r2SCAN with HSE06 band edges predicts that a missing Cu atom (V_{Cu}) in monoclinic Cu₃In₂GaSe₆ (copper indium gallium selenide) (C2) (2a position (0, 0, 0), optimal growth conditions for forming this defect) has an energy of defect formation with the Fermi level at the gap centre of -0.01 eV.
r²SCAN predicts that Dion–Jacobson CsNdTa₂O₇ (P4/mmm) has a size of the Ta NMR quadrupolar coupling C_Q of 1303 MHz and a Ta NQR frequency ν_NQR (highest line) of 279 MHz.
r2SCAN+rVV10 gives KInPaCl6 (P-31c) a potassium 3p occupation number per atom of 6.0, an occupied K 3p band center relative to the valence band maximum of -14.02 eV, an indium 5s occupation number per atom of 1.9, an occupied In 5s band center relative to the valence band maximum of -3.34 eV, an indium 5p occupation number per atom of 0.7 and a protactinium 6d occupation number per atom of 2.1.
r2SCAN-L predicts that hexagonal ScHf₂B₆ (scandium hafnium boride) (P6/mmm) has a formation enthalpy of -0.98 eV atom⁻¹.
r²SCAN gives rhombohedral Mg-Pd-Cu compound Mg₄PdCu₂ (R3̄m) an elastic shear modulus of 30.9 GPa, a Young's modulus of 80.3 GPa, a Poisson's ratio ν of 0.30, a ρ of 4.56 g/cc, a modulus of hydrostatic compression of 65.8 GPa and a universal elastic anisotropy (A_U) of 0.09.
r2SCAN+rVV10 shifted to the HSE06 gap predicts that monoclinic C₆H₆Cl₂CuN₄ (P2₁) has a direct absorption onset at α = 1 μm⁻¹ of 2.93 eV, a calculated excess of the optical onset over the energy gap of 0.06 eV, a direct absorption onset at α = 10 μm⁻¹ of 4.72 eV, an α at 589 nm (direct transitions only) of 0.00 per μm and a η_max of an ideal 0.5 μm thick solar cell (direct transitions only) of 3.7 %.
r2SCAN shifted to the HSE06 gap gives rhombohedral MgMnIn₄S₈ (magnesium manganese indium sulfide) (R3m) a calculated excess of the optical onset over the energy gap of 1.34 eV, a direct absorption onset at α = 10 μm⁻¹ of 3.51 eV, an α at 589 nm (direct transitions only) of 0.41 per μm and a η_max of an ideal 0.5 μm thick solar cell (direct transitions only) of 10.0 %.
r2SCAN+rVV10 with HSE06 band edges predicts that F on Se's site in Si2Se (Cmcm) (in the growth that favours it most) has an E_f(q = 0, E_F = E_VBM) of 1.66 eV and an E_f(q = -1, E_F = E_VBM) of 2.10 eV.
PBEsol predicts that tetragonal Yb₄SiSe₃ (I4/mmm) has a mean atomic volume of 23.5 Å³/atom.
HSE06+SOC predicts that hexagonal Ca₃Rh(CN)₃ (P6₃/m) has an intrinsic Seebeck coefficient at 900 K with DOS scattering of -719 μV/K.
HSE06 predicts that rhombohedral Sc₇CBr₁₂ (R3) has a calculated direct band gap of 0.60 eV.
r²SCAN gives orthorhombic ZrCo₅P₂ (zirconium cobalt phosphide) (Immm) a density of states at the Fermi energy of 0.51 per eV per atom.
r2SCAN+rVV10 predicts that monoclinic RbTlTeSe₄ (Cm) has a mean atomic volume of 30.4 Å³/atom.
r2SCAN+rVV10 gives rhombohedral SrGe₂P₂ (R3̄m) a root-mean-square displacement of Sr along one axis at 0 K of 0.042 angstrom, a root-mean-square displacement of Ge along one axis at 0 K of 0.045 angstrom and a root-mean-square displacement of P along one axis at 0 K of 0.050 angstrom.
HSE06 predicts that a random solid solution of Al₀.₃₇₈In₀.₆₂₂As (F4̄3m) has a calculated energy band gap of 1.27 eV.
r²SCAN gives Zr3Ta2Ge3 (P63/mcm) a R(450 nm) of 49 %, a R(550 nm) of 53 %, a R(633 nm) of 55 % and a R(650 nm) of 55 %.